KPt$_2$ScTe$_6$ (P$\bar{3}$1m, No. 162)
functional: r²SCAN+rVV10
volume of the conventional unit cell (10 atoms): 333.7 Å³
volume per atom: 33.37 Å³

InSiS3 (P-31m)
functional: r²SCAN+D3(BJ)
volume of the conventional unit cell (10 atoms): 217.7 Å³
volume per atom: 21.77 Å³

HfNb (Fd-3m)
functional: AM05
volume of the conventional unit cell (Z = 8): 308.5 Å³

Al$_3$As$_4$Ga (P$\bar{4}$3m, No. 215)
functional: PBEsol
volume of the conventional unit cell: 183.0 Å³
number of formula units Z: 1

BrClCs$_2$F$_4$Os (Fmm2, No. 42)
functional: r²SCAN+rVV10
volume of the conventional unit cell: 824.0 Å³
number of atoms in the cell: 36
volume per atom: 22.89 Å³

Ru$_2$Si$_2$Sr (I4/mmm, No. 139)
functional: vdW-DF2
volume of the conventional unit cell (10 atoms): 200.3 Å³

MnCoPtAu6 (Cm)
functional: r2SCAN
volume of the conventional unit cell: 296.0 Å³
number of formula units Z: 2

CaLa2Li3 (P4/mmm)
functional: PBEsol
volume of the conventional unit cell (6 atoms): 171.0 Å³